Simulation summary

r2SCAN+rVV10 run on Sn4Sb3 [Cmmm] finished: unit cell volume = 399.3 Å³, number of atoms in the cell = 14, volume per atom = 28.52 Å³
r2SCAN+rVV10 run on AlSCl [P2_1/c] finished: unit cell volume = 282.5 Å³, number of atoms in the cell = 12
r2SCAN+rVV10 run on C17H20O3 [P-1] finished: unit cell volume (80 atoms) = 669.6 Å³, volume per atom = 8.370 Å³
SevenNet-0 (machine-learned potential) run on Ag4CuIn [P3m1] finished: unit cell volume (Z = 1) = 108.2 Å³
PET-OMat-S (machine-learned potential) run on K3NiO2 [P42/mnm] finished: unit cell volume = 264.0 Å³, number of atoms in the cell = 12, volume per atom = 22.00 Å³
r2SCAN+rVV10 run on La6Bi2Sb3Te [C2/m] finished: unit cell volume (24 atoms) = 843.4 Å³
r2SCAN meta-GGA run on Sc3Ga5O12 [P-1] finished: unit cell volume = 458.0 Å³, number of atoms in the cell = 40
r2SCAN meta-GGA run on Cd4Mg3ZnS2Te6 [Cm] finished: unit cell volume = 991.9 Å³, number of formula units Z = 2, volume per atom = 31.00 Å³
r2SCAN meta-GGA run on Zr2TiN4 [P21/m] finished: unit cell volume (Z = 2) = 157.9 Å³
r2SCAN meta-GGA run on Mg(HSO4)2 [P21/c] finished: unit cell volume = 292.8 Å³, number of formula units Z = 2
DFT (PBEsol) run on RuAl2 [I4/mmm] finished: unit cell volume = 81.98 Å³, number of formula units Z = 2
r2SCAN meta-GGA run on Cs3GaF6 [I4/mmm] finished: unit cell volume = 419.9 Å³, number of atoms in the cell = 20
r2SCAN meta-GGA run on ScTiCN [R3m] finished: unit cell volume (hexagonal axes) = 129.6 Å³, number of formula units Z = 3
SevenNet-0 (machine-learned potential) run on GaInAs2 [I-42d] finished: unit cell volume (16 atoms) = 425.5 Å³
r2SCAN meta-GGA run on Eu2CrO4 [I4/mmm] finished: unit cell volume = 177.1 Å³, number of formula units Z = 2, volume per atom = 12.65 Å³
r2SCAN meta-GGA run on LiAgAuTaTe4 [P222] finished: unit cell volume = 264.6 Å³, number of atoms in the cell = 8
r2SCAN meta-GGA run on MgCdO2 [R-3m] finished: unit cell volume (hexagonal axes) = 134.5 Å³, number of atoms in the cell = 12
r2SCAN+rVV10 run on NbSeS [R3m] finished: unit cell volume (hexagonal axes, 9 atoms) = 190.1 Å³
r2SCAN meta-GGA run on KTlBr2 [P-3m1] finished: unit cell volume (4 atoms) = 147.0 Å³
r2SCAN+U run on WMoO6 [P2_1] finished: unit cell volume = 211.5 Å³, number of formula units Z = 2
PET-MAD-S 1.6 (machine-learned potential) run on Sn5S2Se3 [I4/mmm] finished: unit cell volume = 527.2 Å³, number of atoms in the cell = 20
GFN1-xTB (tight binding) run on NbSe2 [P6_3/mmc] finished: unit cell volume = 104.9 Å³, number of atoms in the cell = 6
MACE-MPA-0 (machine-learned potential) run on Nb4CN3 [Cmm2] finished: unit cell volume = 177.5 Å³, number of formula units Z = 2
r2SCAN meta-GGA run on NiCu5 [Cmmm] finished: unit cell volume (Z = 2) = 134.7 Å³, volume per atom = 11.23 Å³
r2SCAN meta-GGA run on SrAu2 [P6/mmm] finished: unit cell volume (3 atoms) = 76.61 Å³, volume per atom = 25.54 Å³
DFT (PBEsol) run on body-centered cubic Nb finished: unit cell volume (2 atoms) = 35.01 Å³, volume per atom = 17.51 Å³
r2SCAN meta-GGA run on In2Ga2P3As [R3m] finished: unit cell volume (hexagonal axes, 24 atoms) = 566.1 Å³, volume per atom = 23.59 Å³
DFT (PBEsol) run on LaIrIn2 [Cmcm] finished: unit cell volume (Z = 4) = 362.4 Å³
r2SCAN+rVV10 run on K2Na2Se3S3 [P1] finished: unit cell volume = 249.7 Å³, number of formula units Z = 1, volume per atom = 24.97 Å³
r2SCAN meta-GGA run on Pu2Ir2Zn [Immm] finished: unit cell volume (Z = 2) = 200.8 Å³, volume per atom = 20.08 Å³
r2SCAN+rVV10 run on RbAs4O6I [P6/mmm] finished: unit cell volume = 222.7 Å³, number of atoms in the cell = 12
r2SCAN meta-GGA run on MoMn3Ni12 [Im-3m] finished: unit cell volume = 361.6 Å³, number of atoms in the cell = 32